Calculated properties

Ba3Tb2O5I2 (space group I4/mmm) by r²SCAN+rVV10 → unit-cell volume (Z = 2) 550.6 Å³